Computed values

formula	symmetry	theory	volume of the unit cell [Å³]	number of formula units Z
NbSnS4	C2/m	PBE+D3(BJ)	251.5	2